Simulation summary

We ran r²SCAN on SrPdBi2O6 (space group R3) and found that its volume of the conventional unit cell (hexagonal axes, 30 atoms) is 450.2 Å³. We ran GGA-PBEsol on W3GeSi5 (space group Cm) and found that its volume of the conventional unit cell is 245.9 Å³ and its number of formula units Z is 2. When L12 Ni3Fe (space group Pm-3m, No. 221) is calculated with EAM (force field), the volume of the conventional unit cell (4 atoms) is 41.47 Å³. We ran GGA-PBEsol on Hf3Zr3AlPb (space group R-3, No. 148) and found that its volume of the conventional unit cell (hexagonal axes) is 1010 Å³ and its number of atoms in the cell is 48. When LaAuTl2 (space group I4/mmm, No. 139) is calculated with r²SCAN, the volume of the conventional unit cell (Z = 4) is 427.0 Å³ and the volume per atom is 26.69 Å³. When Tl2O (space group R-3m, No. 166) is calculated with r2SCAN+rVV10, the volume of the conventional unit cell (hexagonal axes) is 407.0 Å³ and the number of atoms in the cell is 18. When Zn2TeSe (space group P-4m2) is calculated with GGA-PBE, the volume of the conventional unit cell is 105.9 Å³ and the number of atoms in the cell is 4. When CaMo6Te8 (space group R-3, No. 148) is calculated with r2SCAN+rVV10, the volume of the conventional unit cell (hexagonal axes, 45 atoms) is 1120 Å³ and the volume per atom is 24.88 Å³. When Ta3AlC2 MAX phase is calculated with PET-MAD-S 1.6 (machine-learned potential), the volume of the conventional unit cell (12 atoms) is 157.7 Å³. When defect chalcopyrite CdGa2S4 is calculated with r²SCAN, the volume of the conventional unit cell (14 atoms) is 319.8 Å³. We ran r²SCAN on Mn2Co (space group Imma, No. 74) and found that its volume of the conventional unit cell is 301.7 Å³, its number of formula units Z is 8 and its volume per atom is 12.57 Å³. We ran SevenNet-l3i5 (machine-learned potential) on Ba2InO3F (space group P4/nmm, No. 129) and found that its volume of the conventional unit cell is 253.1 Å³ and its number of formula units Z is 2.